compound	symmetry	theory	remark	result
CaTiV(PO4)3	R3c	Boltzmann equation in the hybrid HSE06	without scattering by spins	ratio of the best direction's lattice thermal conductivity to the worst's at 300 K by the Boltzmann equation in HSE06 1.07; lattice thermal conductivity in its worst direction at 300 K by the Boltzmann equation in HSE06 2.56 W/(m K); mean lattice thermal conductivity in HSE06 at 300 K 2.64 W/(m K)
Ca2FeAlO5	Ima2	Boltzmann equation in the hybrid HSE06	without scattering by spins	ratio of the best direction's lattice thermal conductivity to the worst's at 300 K by the Boltzmann equation in HSE06 1.50; lattice thermal conductivity in its worst direction at 300 K by the Boltzmann equation in HSE06 2.05 W/(m K); mean lattice thermal conductivity in HSE06 at 300 K 2.51 W/(m K)
ordered Mg0.2Hg0.8Te	I-4m2, no. 119	Boltzmann equation in the hybrid HSE06	k-mesh untested	ratio of the best direction's lattice thermal conductivity to the worst's at 300 K by the Boltzmann equation in HSE06 1.29; lattice thermal conductivity in its worst direction at 300 K by the Boltzmann equation in HSE06 0.86 W/(m K); mean lattice thermal conductivity at 300 K by the Boltzmann equation in HSE06 1.03 W/(m K); mean lattice thermal conductivity in HSE06 at 300 K in grains of 20 nm 0.439 W/(m K)